compound, symmetry, functional, result
Au2SnSb2, R-3m, GGA-PBEsol, softest optical mode frequency at q = 0 (negative if unstable) 53.42 cm⁻¹; mean linear thermal expansivity at room temperature 13.40 ×10⁻⁶ K⁻¹; Gruneisen gamma at room temperature 1.956; C_p at room temperature 127.30 J/(mol K); 298.15 K entropy 250.05 J/(mol K)
CuLaSrS3, Pnma, r²SCAN, heat capacity at constant volume (50 K) 44.4 J/(mol K); heat capacity at constant volume (100 K) 94.2 J/(mol K); heat capacity at constant volume (200 K) 130.2 J/(mol K); heat capacity at constant volume (298 K) 140.4 J/(mol K); heat capacity at constant volume (600 K) 147.0 J/(mol K); heat capacity at constant volume (1000 K) 148.8 J/(mol K)
Ag3LaSe3, R-3, r2SCAN+rVV10, heat capacity at constant volume (50 K) 91.7 J/(mol K); heat capacity at constant volume (100 K) 141.4 J/(mol K); heat capacity at constant volume (200 K) 165.2 J/(mol K); heat capacity at constant volume (298 K) 170.1 J/(mol K); heat capacity at constant volume (600 K) 173.6 J/(mol K); heat capacity at constant volume (1000 K) 174.3 J/(mol K)
La2Fe2GeSi, P4mm, r²SCAN, ΔE_hull 143 meV atom⁻¹; cohesive energy E_c 4.77 eV atom⁻¹; DOS at E_F 0.69 per eV per atom; Sommerfeld constant without mass enhancement 9.72 mJ/(mol K²); crystallographic density D_x 6.43 g cm⁻³